Calculations on Sr2ZnSbBi (space group Cmc21, no. 36) with PBE0 yield a unit cell volume (20 atoms) of 661.4 Å³ and a volume per atom of 33.07 Å³.
Calculations on hafnium titanium nickel silicide (HfTiNiSi2) (space group I-4m2, no. 119) with PET-OMat-S+D3(BJ) (machine-learned potential) yield a cell volume V of 147.6 Å³ and a number of atoms in the cell of 10.
Calculations on lead sulfide (Pb4S3) (space group R-3m, no. 166) with HSE06 yield a unit cell volume (hexagonal axes) of 572.9 Å³ and a number of atoms in the cell of 21.
Calculations on calcium nickel gold arsenide (CaNiAu5As3) (space group Pm, no. 6) with r2SCAN yield a volume of the conventional unit cell (Z = 8) of 1488 Å³ and a volume per atom of 18.60 Å³.
With r2SCAN, we obtain for intermetallic BaInSn4 (space group P6/mmm, no. 191) a volume of the unit cell (Z = 1) of 183.1 Å³.
With r2SCAN, we obtain for Pd2Cd (space group P63/mmc) a unit cell volume of 99.66 Å³ and a number of atoms in the cell of 6.
Calculations on gallium chromium fluoride (GaCrF6) (space group R-3, no. 148) with r²SCAN+U yield a unit-cell volume (hexagonal axes) of 278.6 Å³ and a number of formula units Z of 3.
Calculations on KNa2BP2 (space group P42/mnm, no. 136) with r²SCAN+rVV10 yield a unit-cell volume of 300.8 Å³ and a number of atoms in the cell of 12.
Calculations on europium technetium boride (EuTcB4) (space group Cmmm, no. 65) with r2SCAN yield a unit cell volume of 255.4 Å³ and a number of atoms in the cell of 24.
Calculations on barium cobalt palladium oxide (Ba2CoPdO6) (space group C2/m, no. 12) with r²SCAN+U yield a volume of the conventional unit cell of 538.8 Å³ and a number of formula units Z of 4.
With r²SCAN+rVV10, we obtain for magnesium cadmium antimonide (MgCd2Sb2) (space group P-3m1, no. 164) a unit cell volume (Z = 1) of 131.5 Å³ and a volume per atom of 26.31 Å³.
With r2SCAN, we obtain for intermetallic MgPd5Al4 (space group P4/mmm, no. 123) a unit cell volume (Z = 1) of 145.6 Å³ and a volume per atom of 14.56 Å³.
With r2SCAN, we obtain for lithium iridium fluoride (LiIrF6) (space group R-3, no. 148) a cell volume (hexagonal axes, 24 atoms) of 294.7 Å³.
With PBE, we obtain for B2 RuGa a conventional cell volume of 27.76 Å³ and a number of atoms in the cell of 2.
With PET-OMat-S (machine-learned potential), we obtain for zirconium vanadium nitride (Zr2V3N5) (space group R-3m, no. 166) a cell volume (hexagonal axes) of 303.0 Å³ and a number of formula units Z of 3.
Calculations on cubic perovskite YAlO3 (space group Pm-3m) with PBE yield a conventional cell volume of 51.32 Å³, a number of atoms in the cell of 5 and a volume per atom of 10.26 Å³.